Calculated properties

amorphous HfO2/Ca3Bi interface
functional: DFT (r2SCAN)
remark: a learned potential made the glass; this method failed a lab check: effective work function on HfO₂
effective work function of the metal on the dielectric: 3.26 eV

Eu2KCsI6 in Amm2
functional: r2SCAN+rVV10
cohesive energy: 3.30 eV atom⁻¹
crystal density: 4.34 g/cm³
heat of formation with spin-orbit effects included: -1.761 eV atom⁻¹

Mo2WTe4Se2 in P3m1
functional: r2SCAN+rVV10
DOS effective mass md* of the conduction band: 1.5 m0
Nc at 300 K: 4.4e+19 cm^-3
CB1–CB2 separation: 0.92 eV
effective mass of a hole (m*h): 0.84 m0
hole DOS effective mass: 1.5 m0
NV (300 K): 4.8e+19 cm^-3

Cu2LiNaCl4 in I-42m
functional: DFT (r2SCAN)
E_f: -1.3 eV atom⁻¹